tetragonal SrGaAl (space group P4/nmm, no. 129)
functional: DFT-r2SCAN
elastic constant (C11): 88.9 GPa
elastic constant (C12): 23.7 GPa
elastic constant (C13): 24.5 GPa
elastic constant (C33): 58.5 GPa
elastic constant (C44): 35.1 GPa
elastic constant (C66): 42.3 GPa

tetragonal HgBeS2 (space group I-42d, no. 122)
functional: DFT-r2SCAN
elastic constant (C11): 114 GPa
elastic constant (C12): 63.7 GPa
elastic constant (C13): 60.3 GPa
elastic constant (C33): 95.1 GPa
elastic constant (C44): 44.5 GPa
elastic constant (C66): 50.1 GPa

cubic CaRhPdIn (space group F-43m, no. 216)
functional: DFT-r2SCAN
remark: elastically unstable
elastic constant (C11): 91.2 GPa
elastic constant (C12): 115 GPa
elastic constant (C44): 47.2 GPa

tetragonal Zr4AlGe7 (space group I-4m2, no. 119)
functional: DFT-r2SCAN
elastic constant (C11): 233 GPa
elastic constant (C12): 89.5 GPa
elastic constant (C13): 61.7 GPa
elastic constant (C33): 181 GPa
elastic constant (C44): 82.2 GPa
elastic constant (C66): 115 GPa